Computed values

Calculations on Hg4TeS3 in Pmn21 with HSE06+D3 yield a magnetic moment of 0.0 μB per atom. With revTPSS, we obtain for MnAl2O4 spinel in Fd-3m (remark: in its own antiferromagnetic order) a magnetic moment of 0.0 μB per atom. Calculations on Rh5PtNi4 in P3m1 with r2SCAN meta-GGA yield a magnetic moment of 0.7 μB per atom. With HSEsol, we obtain for tetragonal AlNiPt2 in P4/mmm a magnetic moment of 0.3 μB per atom. Calculations on helvine (Be3Mn4Si3O12S) with B3LYP (remark: in its own antiferromagnetic order) yield a magnetic moment of 0.0 μB per atom. With r2SCAN+SOC, we obtain for trigonal Rb2NaMnH6 in P-3m1 a magnetic moment of 0.2 μB per atom. With r2SCAN+U, we obtain for tetragonal Mn2MoO5 in I4_1/amd a magnetic moment of 0.0 μB per atom. With r2SCAN meta-GGA, we obtain for monoclinic Ba2CaPuO6 in C2/m a magnetic moment of 0.0 μB per atom. Calculations on trigonal Mn9Ga8S20 in P3m1 with r2SCAN meta-GGA (remark: the magnetic order is undecided) yield a magnetic moment of 0.1 μB per atom. With r2SCAN meta-GGA, we obtain for La5Si2C2 in Pbam a magnetic moment of 0.0 μB per atom. Calculations on monoclinic PbNiSi2O6 in C2/c with r2SCAN+U yield a magnetic moment of 0.0 μB per atom. Calculations on monoclinic Mo2Mn4Al3C3 in C2/c with r2SCAN meta-GGA yield a magnetic moment of 0.0 μB per atom. Calculations on Lu2Mn3NiGe4 in C222 with DFT-LDA yield a magnetic moment of 0.5 μB per atom. Calculations on tetragonal Cs4Pb3F10 in I4/mmm with r2SCAN meta-GGA yield a magnetic moment of 0.0 μB per atom. Calculations on K3GdGe3O8(OH)2 in Pnma with r2SCAN meta-GGA yield a magnetic moment of 0.4 μB per atom. Calculations on rhombohedral MnCo2Al4 in R-3m with HSE06 hybrid DFT (remark: not the ground state) yield a magnetic moment of 0.5 μB per atom.